GGA-PBEsol run on tetragonal Zn2AsBr in I-42d, no. 122 (remark: doubtful) finished: direction-averaged optical dielectric constant = 7.510, orientationally averaged refractive index in the long-wavelength limit = 2.740
HSE06 run on Li2Sb(CO3)(PO4) in P21/m finished: calculated E_gap = 5.5 eV
r2SCAN+SOC run on hexagonal YMgAl in P-62m, no. 189 (remark: The undoped crystal's own electrons and holes change the coefficient by 10 μV/K or more up to 10²¹ per cm³ at 300 K, up to 10²¹ at 600 K and up to 10²¹ at 900 K, and the second set's often at heavier doping and lower temperature too. Those values, of which some even have their sign reversed, hang on the overlap, and on giving electrons and holes the same relaxation time. r2SCAN can close a real gap. HSE06 gives these bands no gap) finished: 300 K conductivity-to-relaxation-time ratio (undoped) = 67 ×10¹⁸ per Ω m s, 600 K conductivity-to-relaxation-time ratio (undoped) = 69 ×10¹⁸ per Ω m s, 900 K conductivity-to-relaxation-time ratio (undoped) = 74 ×10¹⁸ per Ω m s
r2SCAN+rVV10 run on CeAuI6 in P-1 finished: formation energy per atom = -0.8 eV/atom
r2SCAN+rVV10 run on TiC(100) deposited on Ar(111) (remark: this method failed a lab check: work of separation) finished: work per unit area to separate the interface into two free surfaces = 0.20 J m-2
r2SCAN+rVV10 with HSE06 band edges run on KN3(112)/Si(100), lattice match 2 finished: E_v(KN3) - E_v(Si) = -3.13 eV, E_c(KN3) - E_c(Si) = 1.28 eV
RPA@r2SCAN run on orthorhombic In2GaN3 in Immm, no. 71 finished: formation energy per atom = 0.1 eV/atom
r²SCAN run on trigonal Rb3AgZn2F9 in P-3m1, no. 164 finished: mean combined spin moment of each Ag atom and the polarization it induces = 1 Bohr magnetons